First-principles data

According to DFT-HSE06, Tl3Bi(PO4)2 (space group P-3m1) has a computed energy band gap of 4.6 eV.

According to DFT-r2SCAN, Ca2ScTaO6 (space group Fm-3m) (remark: doubtful) has a harmonic average of the effective mass of holes over crystal directions of 1.283 m0.

According to r²SCAN+rVV10, Ge3Te2Se (space group P3m1) has an energy above the convex hull of 45 meV per atom, a cohesive energy (E_coh) of 3.40 eV atom⁻¹, a ρ of 5.96 g cm⁻³ and a DFT+SOC formation energy of -0.077 eV atom⁻¹.

According to DFT-PBEsol, Ti4IrAl5 (space group P4/mmm) has a DOS within ~0.2 eV of E_F of 0.808 states/eV per atom.

According to DFT-r2SCAN, amorphous Al2O3 with an AlZr metal gate (remark: a learned potential made the glass; this method failed a lab check: effective work function on HfO₂) has a gate electrode EWF of 3.73 eV.

At the r²SCAN+U level, ZnMn3O6 (space group P21/c) shows a principal EFG component V_zz at the Zn site of 14.7 ×10²¹ V/m², a Zn quadrupolar asymmetry parameter η_Q of 0.86, a magnitude of the Zn quadrupole coupling constant of 43.4 MHz and a highest pure quadrupole resonance frequency of zinc of 11.8 MHz.

At the DFT-PBEsol level, MnRu4Ge3 (space group I4/mmm) shows an isotropic aggregate V_S of 2.995 km/s and a θ_D from elastic constants of 422.0 K.

According to r²SCAN+rVV10, Ba2IrSnN (space group P4/mmm) has a principal EFG component V_zz at the Ba site of 12.9 ×10²¹ V/m², a Ba quadrupolar asymmetry parameter η_Q of 0.87, a magnitude of the Ba quadrupole coupling constant of 73.9 MHz, a highest pure quadrupole resonance frequency of barium of 41.4 MHz, a principal EFG component V_zz at the Sn site of 18.2 ×10²¹ V/m² and a Sn quadrupolar asymmetry parameter η_Q of 0.00.

According to r²SCAN+rVV10, C12H24Br8Fe2N24Zn (space group P-3) has an average Bader volume of Zn of 9.2 Å³, an average Bader volume of Fe of 12.4 Å³, an average Bader volume of C of 8.8 Å³, an average Bader volume of N of 12.4 Å³, an average Bader volume of H of 6.1 Å³ and an average Bader volume of Br of 41.6 Å³.

According to r²SCAN+rVV10, Pm-3m CoAl(110) on R-3m KSmS2(10-14) (remark: this method failed a lab check: work of separation) has a work per unit area to separate the interface into two free surfaces of 0.986 J/m².

According to r²SCAN+U, MgMn2Sb4O12 (space group P1) has a mean Bader charge on magnesium atoms of 1.76 e, a mean Bader charge on manganese atoms of 1.57 e, a mean Bader charge on antimony atoms of 2.75 e and a mean Bader charge on oxygen atoms of -1.32 e.

According to r²SCAN with HSE06 band edges, amorphous ZrO2 with a crystalline TiC metal gate (remark: a learned potential made the glass; doubtful) has a hole Schottky barrier of 3.127 eV.

According to r²SCAN and r²SCAN+rVV10, cubic potassium hexabromoplatinate(IV) (space group Fm-3m) (remark: has imaginary modes) has an ε_∞ of 4.06, a refractive index of 2.01, a n_max − n_min of 0.000, a below-bandgap Fresnel reflectance of 0.113, an electronic dipole polarizability of 32.2 Å³ per formula unit and a highest infrared-active longitudinal optical mode frequency of 244 cm⁻¹.

At the DFT (LDA) level, the (331) surface of Pd2HfIn (space group Fm-3m) shows a WF of 4.7 eV.

At the DFT-r2SCAN level, AcScWO6 (space group P-31c) shows a mean Bader charge on scandium atoms of 2.10 e, a mean Bader charge on actinium atoms of 2.43 e, a mean Bader charge on tungsten atoms of 3.15 e and a mean Bader charge on oxygen atoms of -1.28 e.

According to DFT-r2SCAN, La3Pt5Si (space group Imma) has a cell volume per atom of 21 Å^3/atom.

At the DFT-HSE06 level, the neutral V_Ti defect (site 2 of 2) in Ti2SnPtS8 (space group P3m1) (supercell of 36 atoms) shows a computed widest band gap in the vicinity of the Fermi level of 0.983 eV and a computed HOMO-LUMO gap of 0.983 eV.

At the DFT-r2SCAN level, Co2TaAl (101) (space group P4/mmm) shows a WF of 4.0 eV.

At the DFT-r2SCAN level, Nb2Ru2SbAs (space group Pm) shows an effective mass of electrons of 0.32 m0.

At the DFT-r2SCAN level, Mg2Ir3Sn (space group R-3m) shows an interband ε_2 at 0.5 eV of 90, an interband ε_2 at 0.75 eV of 63, an interband ε_2 at 1 eV of 45, an interband ε_2 at 1.25 eV of 40, an interband ε_2 at 1.5 eV of 28 and an interband ε_2 at 2 eV of 25.

According to r²SCAN+rVV10, RbIn4Br5 (space group I4/m) has a principal EFG component V_zz at the Rb site of -1.50 ×10²¹ V/m², a Rb quadrupolar asymmetry parameter η_Q of 0.00, a magnitude of the Rb quadrupole coupling constant of 4.84 MHz, a highest pure quadrupole resonance frequency of rubidium of 2.42 MHz, a principal EFG component V_zz at the In site of -0.93 ×10²¹ V/m² and an In quadrupolar asymmetry parameter η_Q of 0.21.

According to r²SCAN+rVV10, Ni2GeTe5 (space group P-3m1) has a cell volume per atom of 24 Å^3/atom.

At the DFT-r2SCAN level, Zr6InAl (space group P4/mmm) shows an interband ε_2 at 3 eV of 15 and an interband ε_2 at 5 eV of 5.1.

At the r²SCAN+rVV10 level, Ba2IrZnN (space group P4/mmm) shows a principal EFG component V_zz at the Ba site of -22.2 ×10²¹ V/m², a Ba quadrupolar asymmetry parameter η_Q of 0.04, a magnitude of the Ba quadrupole coupling constant of 127 MHz, a highest pure quadrupole resonance frequency of barium of 63.4 MHz, a principal EFG component V_zz at the Zn site of -4.30 ×10²¹ V/m² and a Zn quadrupolar asymmetry parameter η_Q of 0.00.

At the MEAM (force field) level, Co5Al6 (space group Immm) (uniaxial strain ε = +1.6% along [100]) shows a ΔE vs. the undeformed cell of 2.473 meV per atom and a uniaxial tensile stress (negative in compression) of 3.923 GPa.

According to DFT-r2SCAN, Hf3Mn2Si4 (space group C2/m) has a modulus of the Mn atomic spin moment with SO coupling of 2.47 μ_B.

According to DFT-r2SCAN, Cu2AgSn (space group Fm-3m) has a 5p-projected electron count per Sn site in the occupied bands of 3.5 and a normalized first moment of the occupied Sn 5p projected density of states about E_F of -3.90 eV.

According to PET-OMat-S (machine-learned potential), Ti2Mo2C3 (space group C2/m) (+1.5% biaxial strain in the (001) plane) has a cell volume per atom of 12 Å^3/atom.

At the DFT-r2SCAN level, Mg2Ag2Au3 (space group C2/m) shows a shortest Mg–Au distance of 2.81 Å and a shortest Ag–Ag bond length of 2.84 Å.

At the DFT (LDA) level, Ti4MoGeSi2 (space group Imm2) (+2.4% biaxial strain in the (001) plane, other dimensions held) shows a DOS within ~0.2 eV of E_F of 0.659 states/eV per atom.

According to DFT-r2SCAN, BaPt6B2 (space group P6/mmm) has a computed energy band gap of 0.0 eV.

According to DFT-HSE06, orthorhombic bismuth ferrite (remark: not the ground state) has an a of 5.673 Å, a lattice constant b of 7.799 Å, a c-axis lattice parameter of 5.425 Å, a ρ of 8.656 g cm⁻³, a mean nearest-neighbour distance of 2.082 Å and a minimum distance between any two atoms of 2.031 Å. Measurements on BiFeO3 (R3c) find a density of 8.4 g/cm³.